First-principles data

InGaSb2 in P3m1 by DFT-PBE -> conventional cell volume 133.0 Å³, number of formula units Z 1
Mn5Mo2 in I4/mmm by DFT-PBEsol (remark: doubtful) -> cell volume V (Z = 2) 171.7 Å³
ZrIrRhNi in Pmmm by DFT-r2SCAN -> volume of the unit cell (Z = 1) 58.34 Å³
Ba2TiPbO6 in Amm2 by DFT-r2SCAN -> unit cell volume (Z = 2) 291.9 Å³, volume per atom 14.60 Å³
Ag2HgGeS3Te in Cm by PET-OMat-S (machine-learned potential) -> volume of the unit cell 412.8 Å³, number of formula units Z 2
RTP (rubidium titanyl phosphate) by r2SCAN0 -> unit cell volume 876.2 Å³, number of atoms in the cell 64
RaCrS2 in P4/nmm by DFT-r2SCAN -> volume of the conventional unit cell (8 atoms) 203.8 Å³
rock-salt SrO in Fm-3m by DFT-HSE06 -> cell volume 137.0 Å³, number of formula units Z 4, volume per atom 17.12 Å³
AgAuTe2 in C2/m by DFT-r2SCAN -> cell volume V 219.5 Å³, number of formula units Z 2
InGaAlP3 in P3m1 by PET-OMat-S (machine-learned potential) -> unit cell volume 135.8 Å³, number of atoms in the cell 6
K4ZnSb2 in R-3m by r2SCAN+D3(BJ) -> unit cell volume (hexagonal axes, Z = 3) 873.0 Å³
karrooite (magnesium dititanate) in Cmcm by MACE-MPA-0 (machine-learned potential) -> conventional cell volume (Z = 4) 374.9 Å³
Ba2HfO4 in I4/mmm by DFT-HSE06 -> volume of the unit cell (14 atoms) 233.4 Å³
InCu3O2 in R-3m by DFT-PBEsol -> unit cell volume (hexagonal axes) 277.0 Å³, number of formula units Z 3, volume per atom 15.39 Å³
mercury(II) cyanamide (HgCN2) in R-3m by B3PW91 -> conventional cell volume (hexagonal axes) 172.0 Å³, number of formula units Z 3
SrMg3SiN4 in P42/m by r2SCANh -> unit-cell volume 445.7 Å³, number of atoms in the cell 36
KMgNdHg in F-43m by PET-OMat-S (machine-learned potential) -> cell volume 499.1 Å³, number of formula units Z 4
InSbSe2Te in R3m by PBE+D3(BJ) -> cell volume (hexagonal axes, 15 atoms) 410.3 Å³
LiCaN in P42/mmc by PBEsol+D3(BJ) -> volume of the unit cell 87.14 Å³, number of atoms in the cell 6, volume per atom 14.52 Å³
Sr2CuZn in R3m by OFR2 -> cell volume V (hexagonal axes) 381.7 Å³, number of atoms in the cell 12
CuSb in P21/m by DFT-PBEsol -> volume of the conventional unit cell 72.90 Å³, number of formula units Z 2
aluminum (Al) in Fm-3m by DFT-PBE -> volume of the unit cell 65.95 Å³, number of atoms in the cell 4, volume per atom 16.49 Å³
LiTl3U2S6 in C2/m by r2SCAN+rVV10 -> volume of the unit cell 612.2 Å³, number of formula units Z 2, volume per atom 25.51 Å³
ZrSbAs in Pnma by r2SCAN+rVV10 -> unit cell volume (12 atoms) 265.8 Å³